{"formula": "Mg(ClO4)2", "sg": "P21/c", "xc": "DFT (r2SCAN)", "unit-cell volume (22 atoms) [Å³]": 282.9}
{"formula": "zirconium carbide (Zr₉C)", "sg": "P6₃/mmc", "xc": "DFT (r2SCAN)", "volume of the unit cell (Z = 2) [Å³]": 433.6}
{"formula": "Mg₄ZnS₄Te", "sg": "I-4", "xc": "DFT (r2SCAN)", "unit cell volume [Å³]": 476.6, "number of atoms in the cell": 20, "volume per atom [Å³]": 23.83}
{"formula": "Sn₂Si₃GeN₈", "sg": "Pm", "xc": "DFT (r2SCAN)", "volume of the unit cell [Å³]": 174.3, "number of atoms in the cell": 14, "volume per atom [Å³]": 12.45}
{"formula": "Zr-Pb compound Zr₅Pb₃", "sg": "P6₃/mcm", "xc": "r²SCAN0", "unit cell volume (Z = 2) [Å³]": 372.0}
{"formula": "tungsten rhenium oxide (WRe₃O₁₂)", "sg": "Pmm2", "xc": "r²SCAN+rVV10", "volume of the unit cell [Å³]": 192.2, "number of atoms in the cell": 16}
{"formula": "Ba₄Ti₂Nb₁₀O₁₇F₂", "sg": "I4/mmm", "xc": "DFT (r2SCAN)", "volume of the conventional unit cell [Å³]": 958.3, "number of formula units Z": 2}
{"formula": "BaPd2As2", "sg": "P4/mmm", "xc": "DFT (PBEsol)", "cell volume V (Z = 1) [Å³]": 106.2}